Computed values

[r2SCAN meta-GGA] CaAgGa in C2/m (remark: metallic, and in good metals electrons carry most of the heat): Pugh's ratio B/G = 2.06, longitudinal acoustic velocity = 4.12 km/s, shear sound velocity = 2.24 km/s, average speed of sound = 2.50 km/s, ΘD = 265 K, amorphous limit of the lattice thermal conductivity = 0.61 W m-1 K-1
[r2SCAN meta-GGA] Sr2Ir2Ga3 in C2/m: bulk elastic modulus = 83 GPa